## CuScS2 [C2/m]
DFT-r2SCAN results
volume of the conventional unit cell: 290.6 Å³
number of atoms in the cell: 16